With r2SCAN+U, we obtain for Sr2CrMoO6 in C2/m, No. 12 an average phonon frequency of the Sr atoms of 128 cm^-1, an average phonon frequency of the Cr atoms of 320 cm^-1, an average phonon frequency of the Mo atoms of 271 cm^-1 and an average phonon frequency of the O atoms of 411 cm^-1.
Calculations on electron transport in Sn(PF6)F in P1, No. 1 with r2SCAN + spin-orbit coupling yield a 300 K Seebeck coefficient when doped to 1e+18 carriers per cubic centimeter of -568 μV K⁻¹, a 300 K Seebeck coefficient when doped to 1e+19 carriers per cubic centimeter of -371 μV K⁻¹, a 300 K Seebeck coefficient when doped to 1e+20 carriers per cubic centimeter of -184 μV K⁻¹ and a 300 K Seebeck coefficient when doped to 1e+21 carriers per cubic centimeter of -57 μV K⁻¹.
Calculations on Mg2PbF6 in P-31m, No. 162 with PBEsol yield a ΔHf of -3.13 eV per atom.
Calculations on the (001) surface of CoP2 in P21/c (ending in P over P and Co) with r2SCAN yield a direction-averaged surface stress (tensile positive) of -1.1 N/m.